Calculated properties

formula & space group & functional & p type limit above valence band [eV] & n type limit below conduction band [eV] \\
\hline
Sn$_{2}$Ca$_{5}$As$_{6}$ & Pbam, orthorhombic & r2SCAN+rVV10 with HSE06 band edges & -0.50 & -0.36 \\
SnZn$_{2}$SiN$_{4}$ & Pmn2$_{1}$, orthorhombic & r2SCAN with HSE06 band edges & 0.79 & 0.17 \\
InBa$_{2}$O$_{3}$F & P4/nmm, tetragonal & r2SCAN with HSE06 band edges & 0.49 & 1.20 \\
AlGaAg$_{2}$S$_{4}$ & I$\bar{4}$, tetragonal & r2SCAN with HSE06 band edges & -0.09 & 0.88 \\